Computed values

With HSE06 hybrid DFT, we obtain for Ge_Al in non-crystalline Al25O62.5Si12.5 (mean over sites) (remark: this method missed its lab check; a learned potential made the glass; HSE06 spreads holes too much in silica) an ε_vert(0→+1) − E_VBM of 1.26 eV, an E_C − E_t, vertical transition 0 → +1 of 4.48 eV, an ε_vert(0→-1) − E_VBM of 5.27 eV, an E_C − E_t, vertical transition 0 → -1 of 0.46 eV, an ε_vert(-1→0) − E_VBM of 1.20 eV and an E_C − E_t, vertical transition -1 → 0 of 4.54 eV.
Calculations on holes trapped by the film itself in amorphous Hf2Si2O5N2 (mean over sites) with HSE06 hybrid DFT (remark: this method missed its lab check in oxides; a learned potential made the glass) yield an ε_vert(+1→0) − E_VBM of 1.99 eV and an E_C − E_t, vertical transition +1 → 0 of 2.39 eV.